DFT results

formula	symmetry	functional	result
C₁₂H₁₆Br₄CuN₂	#2	r2SCAN+rVV10 shifted to the HSE06 gap	zero-frequency electronic refractive index 1.76; electronic contribution to the dielectric constant 3.11; refractive index at 589 nm 1.86; long-wavelength birefringence 0.118; birefringence at 589 nm 0.189; direct absorption edge (α = 1 μm⁻¹) 2.28 eV
Ti₂ZnO	#63	r²SCAN	DOS near EF (about ±0.4 eV) 0.642 states/eV per atom